Computed values

formula & space group & theory & result \\
\hline
TiSi17N24 & Pm, monoclinic & DFT-r2SCAN & cell volume V 443.9 Å³; number of atoms in the cell 42 \\
SrGeV2O8 & C2/m, monoclinic & mBEEF & cell volume V (24 atoms) 337.4 Å³ \\
Hf4Si3Ge & Pmm2, orthorhombic & DFT-PBEsol & cell volume V 157.2 Å³; number of formula units Z 1 \\
Bi2MgO6 & C2/m, monoclinic & DFT (LDA) & cell volume V 243.4 Å³; number of atoms in the cell 18; volume per atom 13.52 Å³ \\
Mo2CH & I4_1/amd, tetragonal & DFT-r2SCAN & cell volume V (Z = 4) 153.9 Å³ \\
beta-Nb2C & - & DFT-PBEsol & cell volume V (9 atoms) 123.5 Å³ \\
NbAs & P-6m2 & rSCAN & cell volume V (2 atoms) 35.03 Å³ \\
AlTlSe2 & I4/mcm, tetragonal & DFT-PBEsol & cell volume V 402.9 Å³; number of formula units Z 4; volume per atom 25.18 Å³ \\
Al2MgO4 & I4/mmm, tetragonal & SevenNet-l3i5 (machine-learned potential) & cell volume V (Z = 2) 140.7 Å³ \\
Cs2Hg3PbBi4 & P4mm & r2SCAN+rVV10 & cell volume V 346.1 Å³; number of formula units Z 1; volume per atom 34.61 Å³ \\
In13Cd2Ag3Ni6 & P3m1, trigonal & DFT-r2SCAN & cell volume V 472.3 Å³; number of atoms in the cell 24 \\
CdO & Fm-3m, cubic & DFT (LDA) & cell volume V (8 atoms) 100.5 Å³ \\
antiperovskite Sr3SnO & Pm-3m & DFT-r2SCAN & cell volume V 136.8 Å³; number of atoms in the cell 5; volume per atom 27.36 Å³ \\
Ga2IrTa7 & P2/m, monoclinic & DFT-r2SCAN & cell volume V 504.6 Å³; number of atoms in the cell 30; volume per atom 16.82 Å³ \\
Pb2CGe & P63mc & DFT-HSE06 & cell volume V (8 atoms) 197.3 Å³ \\
simple cubic BiBaO3 & - & DFT-PBEsol & cell volume V 82.70 Å³; number of atoms in the cell 5 \\